Simulation summary

baddeleyite-type HfO₂, substitutional In on the Hf site next to a missing O atom by HSE06 (remark: shallow levels aren't counted) -> highest stable q 2 e, lowest stable charge state -3 e
ordered Hf₀.₅Zr₀.₅O₂ (Pc), substitutional Al on the Hf site next to substitutional Y on the Zr site, long-range-ordered alloy by HSE06 (remark: the host may rearrange around Al_Hf–Y_Zr(0); shallow levels aren't counted) -> highest stable q 0 e